{"formula": "Cs2Zn3N2Se", "sg": "P6/mmm, hexagonal", "xc": "PBE", "cell volume V (8 atoms) [Å³]": 246.9, "volume per atom [Å³]": 30.87}
{"formula": "ordered MgTe0.5S0.5", "sg": "I-42d, tetragonal", "xc": "r2SCAN+rVV10", "unit cell volume (16 atoms) [Å³]": 438.4}
{"formula": "KPbF3", "sg": "R3c", "xc": "r2SCAN", "cell volume (hexagonal axes) [Å³]": 576.0, "number of atoms in the cell": 30}
{"formula": "KHgTlTe", "sg": "F-43m, cubic", "xc": "PBEsol", "cell volume V [Å³]": 510.3, "number of atoms in the cell": 16, "volume per atom [Å³]": 31.89}
{"formula": "BaLa3Sb3S", "sg": "P-6m2, hexagonal", "xc": "PBE", "volume of the conventional unit cell [Å³]": 320.7, "number of atoms in the cell": 8}
{"formula": "FeB-type YNi", "sg": "Pnma", "xc": "r2SCAN", "unit cell volume (8 atoms) [Å³]": 160.6}
{"formula": "La4PtNi2Pd", "sg": "Pmm2", "xc": "r2SCAN+rVV10", "volume of the conventional unit cell (8 atoms) [Å³]": 190.2, "volume per atom [Å³]": 23.77}
{"formula": "Ce2UOs3", "sg": "R-3m", "xc": "r2SCAN", "conventional cell volume (hexagonal axes, Z = 3) [Å³]": 354.8}